r2SCAN+rVV10 run on CsGa(SO4)2 (P-3) finished: ρ_calc = 3.78 g cm⁻³, formation energy with respect to competing phases = -43 meV/atom, cohesive energy per atom = 4.56 eV/atom
r2SCAN+rVV10 run on In2SiSe5 (Pc) finished: ρ_calc = 4.82 g cm⁻³, formation energy with respect to competing phases = 9 meV/atom, cohesive energy per atom = 3.55 eV/atom
r2SCAN run on TiSi (Fm-3m), no spin finished: ρ_calc = 3.83 g cm⁻³, cohesive energy per atom = 5.13 eV/atom, DOS at the Fermi level = 0.212 per eV per atom; vs lab value: TiSi (orthorhombic, Pnma): density 4.32 g/cm³ (theoretical density)
PBEsol run on ScCuAl4Ge2 (R-3m) finished: ρ_calc = 4.263 g cm⁻³, ⟨dNN⟩ = 2.513 Å, unit cell dimension a = 4.074 Å, length of lattice vector c = 29.41 Å, ⟨d⟩ from the Sc site to its 6 NNs = 2.798 Å
r2SCAN+U run on FeVO3 (C2) finished: ρ_calc = 5.06 g cm⁻³, formation energy with respect to competing phases = 20 meV/atom
r2SCAN run on Ti–W–Co metallic glass (58 at.% Ti, 35 at.% W and 7 at.% Co) (remark: a learned potential made the glass) finished: volumetric mass density = 9.837 g cm⁻³, mean coordination number = 12.51, mean bond length ⟨d⟩ = 2.857 Å, per-atom formation energy = 0.143 eV/atom
PBEsol run on Gd2C (R-3m) finished: ρ_calc = 7.974 g cm⁻³, ⟨dNN⟩ = 2.468 Å, unit cell dimension a = 3.589 Å, length of lattice vector c = 18.29 Å, ⟨d⟩ from the Gd site to its 3 NNs = 2.468 Å
r2SCAN run on ScHfCo4 (F-43m) finished: ρ_calc = 9.36 g cm⁻³
r2SCAN+rVV10 run on RePd3 (P-6m2) finished: ρ_calc = 14.38 g cm⁻³, formation energy with respect to competing phases = 32 meV/atom, cohesive energy per atom = 5.32 eV/atom, DOS at the Fermi level = 1.08 per eV per atom
r2SCAN run on SrBi3 (C2/m) finished: ρ_calc = 8.35 g cm⁻³, formation energy with respect to competing phases = 37 meV/atom, DOS at the Fermi level = 0.23 per eV per atom
r2SCAN run on EuCo5 (Pnma) finished: ρ_calc = 8.28 g cm⁻³, cohesive energy per atom = 4.24 eV/atom, DOS at the Fermi level = 0.61 per eV per atom
r2SCAN run on YPt2B2C (I4/mmm) finished: ρ_calc = 11.05 g cm⁻³, formation energy with respect to competing phases = 62 meV/atom, cohesive energy per atom = 6.61 eV/atom, DOS at the Fermi level = 0.37 per eV per atom
PBEsol run on Mn4Co8ZnIn3 (Pm-3m), -0.5% biaxial strain in the (110) plane finished: ρ_calc = 9.348 g cm⁻³, ⟨dNN⟩ = 2.460 Å, shortest Mn–neighbor distance in the first coordination shell = 2.472 Å, longest Mn bond length in the first coordination shell = 2.907 Å, strain along the (110) plane normal = 0.365 %
r2SCAN run on La2Mg3 (P4/mmm) finished: ρ_calc = 3.89 g cm⁻³
r2SCAN+rVV10 run on AgTaSb2Te6 (P63/mcm) finished: ρ_calc = 7.27 g cm⁻³, formation energy with respect to competing phases = 223 meV/atom, cohesive energy per atom = 3.20 eV/atom, DOS at the Fermi level = 0.27 per eV per atom
r2SCAN+rVV10 run on a-Ge–Se–S (36 at.% Ge, 31 at.% Se and 33 at.% S) (remark: a learned potential made the glass) finished: volumetric mass density = 3.557 g cm⁻³, tensile modulus = 18.0 GPa, mean coordination number = 2.68, mean bond length ⟨d⟩ = 2.314 Å, per-atom formation energy = -0.236 eV/atom
r2SCAN run on In15Bi (P-6m2) finished: ρ_calc = 7.44 g cm⁻³
HSE06 run on SrMg5Se5S (Cm) finished: ρ_calc = 4.090 g cm⁻³, ⟨dNN⟩ = 2.667 Å, unit cell dimension a = 6.809 Å, b-axis lattice constant = 11.82 Å, length of lattice vector c = 6.795 Å, cell angle beta (conventional cell) = 109.2 deg
r2SCAN run on La3Ni2N6 (I4/mmm) finished: ρ_calc = 7.005 g cm⁻³, ⟨dNN⟩ = 2.064 Å, unit cell dimension a = 3.810 Å, length of lattice vector c = 20.18 Å, ⟨d⟩ from the Ni site to its 5 NNs = 1.921 Å
r2SCAN+rVV10 run on ErGaF6 (Fm-3m) finished: ρ_calc = 4.50 g cm⁻³, formation energy with respect to competing phases = 80 meV/atom
r2SCAN+rVV10 run on Mg5Hf3 (P4/mmm) finished: ρ_calc = 6.14 g cm⁻³, formation energy with respect to competing phases = 28 meV/atom, cohesive energy per atom = 3.61 eV/atom, DOS at the Fermi level = 0.64 per eV per atom
r2SCAN run on CeCuSb2 (P4/nmm) finished: ρ_calc = 7.65 g cm⁻³
r2SCAN run on La6NbNi (P21/m) finished: ρ_calc = 6.49 g cm⁻³, cohesive energy per atom = 4.27 eV/atom, DOS at the Fermi level = 1.07 per eV per atom
r2SCAN run on Er2OS2 (Pnma) finished: ρ_calc = 7.34 g cm⁻³
r2SCAN+rVV10 run on Sr6Ca2YO9 (P-31m) finished: ρ_calc = 4.92 g cm⁻³, formation energy with respect to competing phases = 46 meV/atom, cohesive energy per atom = 5.65 eV/atom, DOS at the Fermi level = 0.14 per eV per atom
r2SCAN+rVV10 run on CaI2·2H2O (C2/m) finished: ρ_calc = 3.10 g cm⁻³, formation energy with respect to competing phases = 3 meV/atom, cohesive energy per atom = 3.59 eV/atom
r2SCAN run on Tc4Os3Al (P4/mmm) finished: ρ_calc = 14.52 g cm⁻³, formation energy with respect to competing phases = 164 meV/atom, DOS at the Fermi level = 0.85 per eV per atom
r2SCAN+rVV10 run on a-AlBaSiOx (Al:Ba:Si = 75:20:5) (remark: a learned potential made the glass) finished: volumetric mass density = 3.592 g cm⁻³, tensile modulus = 91.084 GPa, average cation coordination number = 4.912, mean bond length ⟨d⟩ = 2.102 Å, per-atom formation energy = -3.233 eV/atom
r2SCAN run on CePd2In (P63/mmc) finished: ρ_calc = 9.03 g cm⁻³
r2SCAN run on CsNaSnF6 (Pbcn) finished: ρ_calc = 4.17 g cm⁻³, formation energy with respect to competing phases = -2 meV/atom, cohesive energy per atom = 4.12 eV/atom
rev-vdW-DF2 run on ordered Ag4Br0.5Cl0.5 (Amm2) finished: ρ_calc = 8.05 g cm⁻³, formation energy with respect to competing phases = 48 meV/atom, DOS at the Fermi level = 0.20 per eV per atom
r2SCAN+rVV10 run on W3S7 (P2) finished: ρ_calc = 6.41 g cm⁻³, formation energy with respect to competing phases = 24 meV/atom, cohesive energy per atom = 5.47 eV/atom